HSE06+D3 gives IBr3 [P-1] a first-shell I bond distance (max.) of 2.877 Å.